## Fm$\bar{3}$m YB$_{12}$(110) on P$\bar{4}$m2 InGaSb$_2$(100) [zincblende (110)]
r2SCAN+rVV10 results
shortest nearest-neighbour distance across the interface: 2.05 angstrom

## BaAu5 (space group P6/mmm), (10-10) surface, ending in half a plane of BaAu over Au
r2SCAN meta-GGA results
specific surface energy: 0.83 J/m^2

## triclinic Ti$_2$O(PO$_4$)$_2$ (space group P$\bar{1}$, #2), Ti vacancy ($\mathrm{V_{Ti}}$), 2i site at (0.14, 0.38, 0.31), under the growth conditions most favorable for the defect
r2SCAN with HSE06 band edges results
ΔE$_f$(q = +2) with the Fermi energy at the VBM: 2.44 eV
ΔE$_f$(q = +1) with the Fermi energy at the VBM: 3.60 eV
ΔE$_f$(q = -1) with the Fermi energy at the VBM: 8.36 eV
ΔE$_f$(q = -2) with the Fermi energy at the VBM: 10.94 eV
ΔE$_f$(q = -3) with the Fermi energy at the VBM: 14.23 eV
ΔE$_f$(q = -4) with the Fermi energy at the VBM: 17.73 eV

## tetragonal Y$_2$NiPt$_3$Ge$_4$(0 0 1) surface (space group P$\bar{4}$m2, #115), outermost layer Y, subsurface Ge
r2SCAN meta-GGA results
WF: 2.58 eV

## triclinic Tl$_2$HgGeCl$_6$ (space group P$\bar{1}$, #2)
r2SCAN+rVV10 results
calculated minimum direct band gap: 1.92 eV
calculated fundamental gap including spin–orbit effects: 1.13 eV

## CsVBr6 (space group C2/m)
HSE06 hybrid DFT results
lowest ω$_{opt}$(Γ) (< 0 if imaginary): 22.81 cm^-1

## PrO(NO3) (space group Aem2)
r2SCAN+rVV10 results
electron effective mass along [010]: 2.0 m₀
electron effective mass m$_e$* along the c direction: 4.5 m₀
effective electron mass in the a direction: 7.3 m₀

## orthorhombic NaBH$_4$ (space group Pnma, #62)
r2SCAN meta-GGA results
average vibrational frequency of the sodium atoms: 129 cm^-1
average vibrational frequency of the boron atoms: 559 cm^-1
average vibrational frequency of the hydrogen atoms: 1305 cm^-1

## rhombohedral Na$_3$La$_3$SnS$_8$ (space group R$\bar{3}$m, #166)
r2SCAN+rVV10 results
VB1–VB2 splitting: 0.00 eV

## orthorhombic Y$_2$AgAl (space group Pmma, #51)
r2SCAN meta-GGA results
nearest-neighbour bond length d(Y–Ag): 3.04 angstrom
nearest-neighbour bond length d(Y–Al): 3.10 angstrom

## monoclinic KLaGeS$_4$ (space group P2$_1$, #4)
r2SCAN+rVV10 results
modulus of rigidity: 14.8 GPa
Young's modulus: 37.0 GPa
transverse contraction ratio: 0.25
theoretical density: 3.43 g/cc
bulk modulus: 24.2 GPa
universal elastic anisotropy index: 0.68

## AlK₂LiCl₆ (space group Fm3̄m)
SevenNet-0 (machine-learned potential) results
longitudinal sound velocity v$_l$ (polycrystalline): 4.479 km/s
polycrystalline shear wave velocity: 2.460 km/s
elastic-constant Debye temperature T$_D$: 282.2 K

## perovskite MnSnO$_3$ (space group Pnma, #62)
r2SCAN+U results
B$_0$: 182 GPa
experiment: bulk modulus = 196 GPa (perovskite, high-pressure phase, extrapolated to zero pressure, diamond-anvil powder XRD)

## tetragonal Zr$_6$TiIn (space group P4/mmm, #123)
r2SCAN meta-GGA results
calculated E$_{gap}$: 0.00 eV

## cubic YbCu$_4$Cd(1 1 1) surface (space group F$\bar{4}$3m, #216), outermost layer a half layer of Cd, subsurface Cu
r2SCAN meta-GGA results
WF: 3.87 eV

## tetragonal MnNi$_2$Pd (space group P4/mmm, #123)
r2SCAN meta-GGA results
mean atoms-in-molecules (AIM) basin volume for Mn: 10.3 Å3
mean atoms-in-molecules (AIM) basin volume for Ni: 11.8 Å3
mean atoms-in-molecules (AIM) basin volume for Pd: 15.9 Å3

## tetragonal TaRhPtCu (space group I$\bar{4}$m2, #119)
r2SCAN meta-GGA results
stiffness matrix element C$_{11}$: 323 GPa
stiffness matrix element C$_{12}$: 213 GPa
stiffness matrix element C$_{13}$: 218 GPa
stiffness matrix element C$_{33}$: 369 GPa
stiffness matrix element C$_{44}$: 130 GPa
stiffness matrix element C$_{66}$: 170 GPa

## orthorhombic CrWO$_4$ (space group Cmmm, #65)
r2SCAN+U results
site-projected magnetic moment of Cr: 2.47 μB
site-projected magnetic moment of W: 0.49 μB

## orthorhombic La$_2$CoIr (space group Amm2, #38)
r2SCAN meta-GGA results
modulus of rigidity: 21.8 GPa
Young's modulus: 58.1 GPa
transverse contraction ratio: 0.33
theoretical density: 9.05 g/cc
bulk modulus: 56.2 GPa
universal elastic anisotropy index: 0.21

## tetragonal Ru$_4$PdGa$_5$ (space group P4/mmm, #123)
r2SCAN meta-GGA results
real part of the dielectric function at 633 nm: 2.4
dielectric loss factor ε″ at 633 nm wavelength: 9.0

## monoclinic Co$_2$NiCu$_3$Sn$_2$ (space group Pm, #6), uniaxial strain ∥ [001]: +0.5%
DFT (PBEsol) results
distance from Co to its farthest first-shell neighbor: 2.827 angstrom
mean transverse strain ε$_{trans}$: -0.167 %

## cubic AuZnAl (space group F$\bar{4}$3m, #216)
r2SCAN meta-GGA results
modulus of rigidity: 19 GPa
Young's modulus: 53 GPa

## cubic Ra$_2$YMoO$_6$ (space group Fm$\bar{3}$m, #225), (001) plane strained biaxially by +0.75%
r2SCAN+rVV10 results
electronic DOS in a window of about ±0.2 eV centered on the Fermi energy: 0.390 states/eV per atom
energy difference ΔE with respect to the unstrained lattice: 1.705 meV/atom
average in-plane stress (tensile positive): 2.339 GPa

## trigonal KBiPdCl$_6$ (space group P312, #149)
HSE06 hybrid DFT results
calculated minimum direct band gap: 2.75 eV